Computed values

Crystal & Space group & Functional & Remark & Result \\
\hline
TiBiSc2O6 & R32, No. 155 & r2SCAN & another spin order may be lower & total magnetic moment 1.02 μB/formula unit \\
BaYGe2 & Cmcm, No. 63 & r2SCAN & the magnetic order is undecided & net magnetic moment 0.33 μB/formula unit \\